Simulation summary

We ran r2SCAN with HSE06 band edges on the crystalline Nb$_3$TaC$_4$/Al$_2$O$_3$ interface, interfacial oxygen 7 nm⁻² (remark: a learned potential made the glass; doubtful) and found that its Schottky barrier Φ$_p$ is 3.684 eV. When the Ti$_3$Ga/ZrO$_2$ interface is calculated with r2SCAN with HSE06 band edges (remark: a learned potential made the glass; doubtful), the Schottky barrier Φ$_p$ is 4.14 eV.